Simulation summary

* W₁₂IrAl₇O₄₈ [P1]: r²SCAN unit cell volume (68 atoms) 1058 Å³
* tetragonal bismuth(III) oxyiodide: PET-OMAD-S+D3(BJ) (machine-learned potential) unit-cell volume 135.1 Å³, number of formula units Z 2
* ordered AlAs₀.₂₅P₀.₂₅Sb₀.₅ [P1]: PBE conventional cell volume (16 atoms) 414.5 Å³
* rock-salt zinc monoxide: LDA volume of the conventional unit cell 75.69 Å³, number of formula units Z 4